## Sc2S3 (space group #12), substitutional Zn on the Sc site (ZnSc), at (x, y, z) = (0, 0.33, 0), Wyckoff 4g
HSE06 results
transition level above valence band (+1/-1): 0.41 eV
transition level below conduction band (+1/-1): 1.51 eV

## Ti5Fe2AlC5 (space group P4/mmm)
r2SCAN results
density: 5.16 g/cm³
energy above competing phases: 54 meV/atom
cohesive energy: 6.48 eV/atom
states at Fermi level: 0.26 per eV per atom

## MgAl(101) (space group #123)
r2SCAN results
surface energy: 0.72 J/m2

## HgGaCl4 (space group #2), -2.4% [100] uniaxial strain
GW (G0W0@r²SCAN) results
calculated band gap: 5.14 eV

## CsGaS3 (space group #14)
r²SCAN+rVV10 results
mean Bader charge (Cs): 0.84 e
mean Bader charge (Ga): 1.28 e
mean Bader charge (S): -0.71 e

## Ti2MnAg (space group P4/mmm)
r2SCAN results
interband ε2 (0.5 eV): 77
interband ε2 (0.75 eV): 42
interband ε2 (1 eV): 31
interband ε2 (1.25 eV): 24
interband ε2 (1.5 eV): 22
interband ε2 (2 eV): 26

## CuZn2F6 (space group #14)
r2SCAN results
formation energy: -2.29 eV/atom

## Ga2Te3 (space group Cc)
r²SCAN + SOC results
remark: The undoped crystal's own electrons and holes change the coefficient by 10 μV/K or more up to 10¹⁸ per cm³ at 900 K, and the second set's often at heavier doping and lower temperature too. Those values hang on the gap, and on giving electrons and holes the same relaxation time. r2SCAN usually makes a gap too narrow. HSE06 gives these bands a gap of 1.15 eV
undoped conductivity over relaxation time (best conducting, 600 K): 0.0033 ×10¹⁸ per Ω m s
undoped conductivity over relaxation time (best conducting, 900 K): 0.085 ×10¹⁸ per Ω m s
undoped conductivity over relaxation time (second, 600 K): 0.0018 ×10¹⁸ per Ω m s
undoped conductivity over relaxation time (second, 900 K): 0.051 ×10¹⁸ per Ω m s
undoped conductivity over relaxation time (third, 600 K): 0.0012 ×10¹⁸ per Ω m s
undoped conductivity over relaxation time (third, 900 K): 0.034 ×10¹⁸ per Ω m s